Calculated properties

Within r²SCAN+rVV10, Ba2SrIn2Bi4 in C2/m is found to have a Sr quadrupolar coupling constant C_Q (absolute value) of 14.1 MHz, a maximum strontium nuclear quadrupole resonance (NQR) frequency of 2.16 MHz, an EFG V_zz (In) of 7.84 ×10²¹ V/m², an asymmetry parameter of the electric field gradient at In of 0.81, an In quadrupolar coupling constant C_Q (absolute value) of 146 MHz and a maximum indium nuclear quadrupole resonance (NQR) frequency of 23.0 MHz.
Zn3RuY10 in P6_3/mmc was studied in r2SCAN meta-GGA, where its Zn quadrupolar coupling constant C_Q (absolute value) equals 9.28 MHz and its maximum zinc nuclear quadrupole resonance (NQR) frequency equals 2.60 MHz.
Within r2SCAN meta-GGA, Sr2AsN2 in C2/m is found to have an As quadrupolar coupling constant C_Q (absolute value) of 65.6 MHz, a maximum arsenic nuclear quadrupole resonance (NQR) frequency of 32.9 MHz, an EFG V_zz (N) of 7.52 ×10²¹ V/m², an asymmetry parameter of the electric field gradient at N of 0.05, a N quadrupolar coupling constant C_Q (absolute value) of 3.72 MHz and a maximum nitrogen nuclear quadrupole resonance (NQR) frequency of 2.83 MHz.
Within r²SCAN+U, NpScSr2O6 in P2_1/c is found to have a Sc quadrupolar coupling constant C_Q (absolute value) of 2.81 MHz and a maximum scandium nuclear quadrupole resonance (NQR) frequency of 0.600 MHz.
RuTaSi in Pnma was studied in r2SCAN meta-GGA, where its Ru quadrupolar coupling constant C_Q (absolute value) equals 17.6 MHz, its maximum ruthenium nuclear quadrupole resonance (NQR) frequency equals 5.21 MHz, its EFG V_zz (Si) equals 1.18 ×10²¹ V/m² and its asymmetry parameter of the electric field gradient at Si equals 0.08.
Ba2EuNbO6 in Fm-3m was studied in r2SCAN meta-GGA, where its Nb quadrupolar coupling constant C_Q (absolute value) equals 4.25 MHz, its maximum niobium nuclear quadrupole resonance (NQR) frequency equals 0.708 MHz, its EFG V_zz (O) equals -1.31 ×10²¹ V/m², its asymmetry parameter of the electric field gradient at O equals 0.23, its O quadrupolar coupling constant C_Q (absolute value) equals 0.812 MHz and its maximum oxygen nuclear quadrupole resonance (NQR) frequency equals 0.241 MHz.
Within r2SCAN meta-GGA, Ir3TaTi2 in Pmma is found to have a Ta quadrupolar coupling constant C_Q (absolute value) of 471 MHz and a maximum tantalum nuclear quadrupole resonance (NQR) frequency of 99.4 MHz.
Within r2SCAN meta-GGA, RhCaSr2Ba in P4/mmm is found to have a Sr quadrupolar coupling constant C_Q (absolute value) of 59.2 MHz, a maximum strontium nuclear quadrupole resonance (NQR) frequency of 9.86 MHz, an EFG V_zz (Ca) of -3.90 ×10²¹ V/m², an asymmetry parameter of the electric field gradient at Ca of 0.00, a Ca quadrupolar coupling constant C_Q (absolute value) of 3.85 MHz and a maximum calcium nuclear quadrupole resonance (NQR) frequency of 0.824 MHz.
Within r²SCAN+rVV10, Be2BiRbCl8 in R-3 is found to have a Bi quadrupolar coupling constant C_Q (absolute value) of 10.5 MHz, a maximum bismuth nuclear quadrupole resonance (NQR) frequency of 1.76 MHz, an EFG V_zz (Be) of -0.40 ×10²¹ V/m², an asymmetry parameter of the electric field gradient at Be of 0.00, a Be quadrupolar coupling constant C_Q (absolute value) of 0.514 MHz and a maximum beryllium nuclear quadrupole resonance (NQR) frequency of 0.257 MHz.
Ni4Mn in I4/m was studied in r2SCAN meta-GGA, where its Ni quadrupolar coupling constant C_Q (absolute value) equals 9.43 MHz and its maximum nickel nuclear quadrupole resonance (NQR) frequency equals 4.74 MHz.
MgPt2In in Pmm2 was studied in r2SCAN meta-GGA, where its In quadrupolar coupling constant C_Q (absolute value) equals 107 MHz and its maximum indium nuclear quadrupole resonance (NQR) frequency equals 17.8 MHz.
MgNaRbP2O7 in Cmc2_1 was studied in r2SCAN meta-GGA, where its Na quadrupolar coupling constant C_Q (absolute value) equals 2.25 MHz, its maximum sodium nuclear quadrupole resonance (NQR) frequency equals 1.18 MHz, its EFG V_zz (Mg) equals 0.95 ×10²¹ V/m², its asymmetry parameter of the electric field gradient at Mg equals 0.08, its Mg quadrupolar coupling constant C_Q (absolute value) equals 4.55 MHz and its maximum magnesium nuclear quadrupole resonance (NQR) frequency equals 1.36 MHz.
Zn3LaAs3 in R-3 was studied in r2SCAN meta-GGA, where its Zn quadrupolar coupling constant C_Q (absolute value) equals 3.43 MHz, its maximum zinc nuclear quadrupole resonance (NQR) frequency equals 0.945 MHz, its EFG V_zz (As) equals 4.64 ×10²¹ V/m², its asymmetry parameter of the electric field gradient at As equals 0.25, its As quadrupolar coupling constant C_Q (absolute value) equals 34.9 MHz and its maximum arsenic nuclear quadrupole resonance (NQR) frequency equals 17.6 MHz.
Within r²SCAN+rVV10, Ti2ScTe4 in C2/m is found to have a Ti quadrupolar coupling constant C_Q (absolute value) of 11.7 MHz and a maximum titanium nuclear quadrupole resonance (NQR) frequency of 2.36 MHz.
Within r2SCAN meta-GGA, Ni9TiSc2 in P4/mmm is found to have a Ti quadrupolar coupling constant C_Q (absolute value) of 1.89 MHz and a maximum titanium nuclear quadrupole resonance (NQR) frequency of 0.406 MHz.
HfCuKF7 in Cmcm was studied in r²SCAN+U, where its Cu quadrupolar coupling constant C_Q (absolute value) equals 118 MHz, its maximum copper nuclear quadrupole resonance (NQR) frequency equals 64.0 MHz, its EFG V_zz (Hf) equals -19.9 ×10²¹ V/m², its asymmetry parameter of the electric field gradient at Hf equals 0.62, its Hf quadrupolar coupling constant C_Q (absolute value) equals 1625 MHz and its maximum hafnium nuclear quadrupole resonance (NQR) frequency equals 334 MHz.
Cu2SrBaO4 in P4/mmm was studied in r²SCAN+U, where its Sr quadrupolar coupling constant C_Q (absolute value) equals 42.9 MHz, its maximum strontium nuclear quadrupole resonance (NQR) frequency equals 7.16 MHz, its EFG V_zz (Cu) equals -2.90 ×10²¹ V/m², its asymmetry parameter of the electric field gradient at Cu equals 0.00, its Cu quadrupolar coupling constant C_Q (absolute value) equals 15.4 MHz and its maximum copper nuclear quadrupole resonance (NQR) frequency equals 7.71 MHz.
Within r2SCAN meta-GGA, Ho3LiGe2O8F2 in C2/c is found to have a Ge quadrupolar coupling constant C_Q (absolute value) of 34.2 MHz, a maximum germanium nuclear quadrupole resonance (NQR) frequency of 5.61 MHz, an EFG V_zz (F) of 3.60 ×10²¹ V/m² and an asymmetry parameter of the electric field gradient at F of 0.71.
C6H7Br4NTi in P2_1/c was studied in r²SCAN+rVV10, where its Ti quadrupolar coupling constant C_Q (absolute value) equals 27.9 MHz and its maximum titanium nuclear quadrupole resonance (NQR) frequency equals 5.93 MHz.
Within r²SCAN+rVV10, GaCuLa2Se5 in Cmc2_1 is found to have a Ga quadrupolar coupling constant C_Q (absolute value) of 10.9 MHz and a maximum gallium nuclear quadrupole resonance (NQR) frequency of 6.19 MHz.
Within r²SCAN+rVV10, C6H16I2N2Pd in C2/c is found to have an I quadrupolar coupling constant C_Q (absolute value) of 963 MHz and a maximum iodine nuclear quadrupole resonance (NQR) frequency of 287 MHz.
Within r²SCAN+U, Mo2ZnO4 in Fd-3m is found to have a Mo quadrupolar coupling constant C_Q (absolute value) of 0.451 MHz, a maximum molybdenum nuclear quadrupole resonance (NQR) frequency of 0.132 MHz, an EFG V_zz (O) of 3.00 ×10²¹ V/m², an asymmetry parameter of the electric field gradient at O of 0.05, an O quadrupolar coupling constant C_Q (absolute value) of 1.86 MHz and a maximum oxygen nuclear quadrupole resonance (NQR) frequency of 0.557 MHz.
Bi2Ca2Ba2Se in I4/mmm was studied in r²SCAN+rVV10, where its Ca quadrupolar coupling constant C_Q (absolute value) equals 4.83 MHz, its maximum calcium nuclear quadrupole resonance (NQR) frequency equals 1.03 MHz, its EFG V_zz (Bi) equals -12.4 ×10²¹ V/m², its asymmetry parameter of the electric field gradient at Bi equals 0.00, its Bi quadrupolar coupling constant C_Q (absolute value) equals 127 MHz and its maximum bismuth nuclear quadrupole resonance (NQR) frequency equals 21.1 MHz.
KBiC2O6 in C2/c was studied in r2SCAN meta-GGA, where its Bi quadrupolar coupling constant C_Q (absolute value) equals 187 MHz, its maximum bismuth nuclear quadrupole resonance (NQR) frequency equals 29.9 MHz, its EFG V_zz (C) equals 3.81 ×10²¹ V/m² and its asymmetry parameter of the electric field gradient at C equals 0.36.